DFT results

hybrid DFT (HSE06) run on Rh2SrO4 (Pmmn) finished: theoretical minimum direct energy gap = 3.21 eV, bandgap calculated with spin–orbit coupling (SOC) = 3.17 eV
hybrid DFT (HSE06) run on Na6VI8 (Fm-3m) finished: theoretical minimum direct energy gap = 4.03 eV, bandgap calculated with spin–orbit coupling (SOC) = 4.00 eV
hybrid DFT (HSE06) run on C10H16CdN6NiO2 (C2/c) finished: theoretical minimum direct energy gap = 5.23 eV, bandgap calculated with spin–orbit coupling (SOC) = 5.22 eV
hybrid DFT (HSE06) run on LiKO (Cmce) finished: theoretical minimum direct energy gap = 4.12 eV, bandgap calculated with spin–orbit coupling (SOC) = 4.11 eV
hybrid DFT (HSE06) run on RbCsCl2F8 (I-4) finished: theoretical minimum direct energy gap = 5.45 eV, bandgap calculated with spin–orbit coupling (SOC) = 5.28 eV
hybrid DFT (HSE06) run on In2GeS (I-42d) finished: theoretical minimum direct energy gap = 0.68 eV, bandgap calculated with spin–orbit coupling (SOC) = 0.66 eV
HSEsol run on Be4CdTe5 (I-4m2) finished: theoretical minimum direct energy gap = 2.34 eV, bandgap calculated with spin–orbit coupling (SOC) = 2.06 eV, mass density = 5.42 g/cm³, E_compound − E_competing phases = 37 meV per atom
DFT (r2SCAN) run on FeCoSr4N4 (P2_1/m) finished: theoretical minimum direct energy gap = 0.22 eV
hybrid DFT (HSE06) run on HfAs8O18 (C2/c) finished: theoretical minimum direct energy gap = 5.25 eV, bandgap calculated with spin–orbit coupling (SOC) = 5.14 eV, theoretical direct band gap with SOC = 5.25 eV
hybrid DFT (HSE06) run on HfSr2Te4 (Pbam) finished: theoretical minimum direct energy gap = 1.01 eV, bandgap calculated with spin–orbit coupling (SOC) = 0.80 eV, theoretical direct band gap with SOC = 0.80 eV
r2SCAN+rVV10 run on AgSbTe3 (C2) finished: theoretical minimum direct energy gap = 0.16 eV
hybrid DFT (HSE06) run on Ni4Li3O8 (C2/m) finished: theoretical minimum direct energy gap = 2.26 eV
hybrid DFT (HSE06) run on Pt3PdCs2O6 (R-3m) finished: theoretical minimum direct energy gap = 1.44 eV, bandgap calculated with spin–orbit coupling (SOC) = 0.78 eV, theoretical direct band gap with SOC = 1.31 eV
hybrid DFT (HSE06) run on Pb3I4Br2 (R-3m) finished: theoretical minimum direct energy gap = 2.94 eV, bandgap calculated with spin–orbit coupling (SOC) = 2.12 eV, theoretical direct band gap with SOC = 2.12 eV
hybrid DFT (HSE06) run on Ir2Cr3KS8 (C2/m) finished: theoretical minimum direct energy gap = 1.43 eV
r2SCAN+rVV10 run on Mo2Sr5P7 (P-1) finished: theoretical minimum direct energy gap = 0.71 eV